Calculated properties

orthorhombic CaHfSe6Y2 [Fdd2, orthorhombic] was studied in r²SCAN+rVV10, where its formation energy of a surface Se vacancy equals 3.92 eV.